[DFT-r2SCAN] SrBr2·H2O [Pnma, orthorhombic]: square root of the a-axis mean-square displacement of H at 298 K = 0.265 Å, square root of the b-axis mean-square displacement of H at 298 K = 0.270 Å, rms thermal displacement of H atoms parallel to c at 298 K = 0.271 Å, square root of the a-axis mean-square displacement of Br at 298 K = 0.134 Å, square root of the b-axis mean-square displacement of Br at 298 K = 0.136 Å, rms thermal displacement of Br atoms parallel to c at 298 K = 0.139 Å
[DFT-r2SCAN] GdB3O6 [C2/c], at 300 K: lattice thermal conductivity along the a axis = 5.3 W/(m K), lattice thermal conductivity along [010] = 2.1 W/(m K), κL along c = 2.7 W/(m K)
[r2SCAN with HSE06 band edges] AgBiF4 [P4/mmm, tetragonal], S_F: emission FWHM at room temperature for electron capture in charge state 0 = 0.59 eV
[r2SCAN with HSE06 band edges] Ge(SeO3)2 [P2_1/c, monoclinic], As_Ge: (+/−) charge transition level above the VBM = 3.63 eV, (+/−) charge transition level below the CBM = 2.20 eV
[r2SCAN+rVV10] Rb3SbO4 [I-42m]: conduction-band effective mass parallel to the ab plane = 0.49 mₑ, electron effective mass along the c axis = 0.47 mₑ
[DFT-r2SCAN] D019 Ni3Sn: small-sphere absorption in water over the 400–700 nm range = 24 μm²/μm³, small-sphere absorption in water over the 700–1350 nm range = 4.5 μm²/μm³
[DFT-HSE06] alpha-Al2O3 [R-3c], C on Al's site next to Ca on Al's site: (2−/3−) charge transition level above the VBM = 6.32 eV, (2−/3−) charge transition level below the CBM = 1.79 eV
[DFT-PBEsol] Rh2Au3Zn4(10-10) surface [P-3m1, trigonal], 7.4 Å thick film (remark: doubtful): DOS within ~0.2 eV of EF = 0.453 states/eV per atom
[r2SCAN+rVV10] C18H28FeN14O2Se2 [P-1, triclinic]: mean Bader basin volume V_Bader of Fe = 7.9 Å^3, mean Bader basin volume V_Bader of C = 8.8 Å^3, mean Bader basin volume V_Bader of O = 21.5 Å^3, mean Bader basin volume V_Bader of N = 12.5 Å^3, mean Bader basin volume V_Bader of H = 5.7 Å^3, mean Bader basin volume V_Bader of Se = 36.7 Å^3
[r2SCAN+rVV10 with HSE06 band edges] CdGaSbS [R3m, rhombohedral], H_i: (+/−) charge transition level above the VBM = 0.57 eV, (+/−) charge transition level below the CBM = 0.34 eV
[vdW-DF-cx] O3-LiVO2: local spin moment on V = 1.10 μB
[r2SCAN+rVV10 shifted to the HSE06 gap] Ba4PNI2 [P2/m, monoclinic]: calculated optical absorption onset relative to Eg = 0.21 eV, E_onset (direct absorption, α = 10/μm) = 2.75 eV, coefficient of direct absorption for 589 nm light = 2.0 per μm, photovoltaic efficiency limit of a 0.5 μm film from direct optical transitions = 20.9 %
[DFT-r2SCAN] BaRh2Sn2 [P4/nmm, tetragonal]: ΔEf = -0.64 eV/atom
[r2SCAN+rVV10] BiSbTe [Pnma, orthorhombic]: Sb quadrupolar coupling constant CQ (absolute value) = 164 MHz, highest pure quadrupole resonance frequency of antimony = 49.1 MHz, EFG Vzz (Te) = -33.0 ×10²¹ V/m², Te quadrupolar asymmetry parameter ηQ = 0.08
[DFT-r2SCAN] AuGeSb [F-43m, cubic], under uniaxial strain of +1% in the [110] direction: DOS within ~0.2 eV of EF = 0.252 states/eV per atom, mean Fermi speed = 7.662 10⁵ m/s, strain energy = 0.208 meV per atom, uniaxial tensile stress (negative in compression) = 0.339 GPa
[DFT-r2SCAN] L10 MnIr: root-mean-square displacement of Mn along one axis at 298 K = 0.059 Å, root-mean-square displacement of Ir along one axis at 298 K = 0.054 Å